Calculated properties

OFR2 predicts that PbPo (space group F-43m) has a cell volume (Z = 4) of 394.6 Å³.
DFT-HSE06 predicts that AgKO<sub>2</sub> (space group Pmmm) has a unit cell volume (4 atoms) of 64.34 Å³.
DFT-PBEsol gives AlInNSb (space group P-4m2) a unit cell volume (8 atoms) of 162.0 Å³.
DFT-r2SCAN predicts that Pt<sub>3</sub>La (space group Pm-3m) has a volume of the conventional unit cell (4 atoms) of 74.84 Å³.
r²SCAN+rVV10 gives Hg<sub>3</sub>Tl<sub>2</sub>Se<sub>4</sub> (space group C2/c) a unit cell volume of 997.9 Å³, a number of atoms in the cell of 36 and a volume per atom of 27.72 Å³.
PET-OMat-S+D3(BJ) (machine-learned potential) predicts that Ga<sub>6</sub>In<sub>2</sub>Se<sub>5</sub>S<sub>3</sub> (space group P3m1) has a unit-cell volume (16 atoms) of 391.3 Å³.
MS-B86bl predicts that L12 PbPt<sub>3</sub> (space group Pm-3m) has a volume of the conventional unit cell (4 atoms) of 67.33 Å³ and a volume per atom of 16.83 Å³.
DFT (LDA) gives Ba<sub>2</sub>GeI<sub>6</sub> (space group R-3m) a cell volume (hexagonal axes, Z = 3) of 1136 Å³.
DFT-PBEsol gives Co<sub>5</sub>Cr (space group P4/mmm) a unit cell volume (6 atoms) of 62.22 Å³ and a volume per atom of 10.37 Å³.
r²SCAN+rVV10 gives K2Si2O5 (space group P63) a cell volume V of 298.4 Å³ and a number of atoms in the cell of 18.
PET-OMAD-S (machine-learned potential) predicts that KC<sub>2</sub>N<sub>2</sub>Br (space group C2/m) has a unit-cell volume (Z = 2) of 302.4 Å³ and a volume per atom of 25.20 Å³.
PET-OMAD-S (machine-learned potential) predicts that RuTa<sub>3</sub> (space group Pm-3n) has a cell volume V of 133.5 Å³ and a number of formula units Z of 2.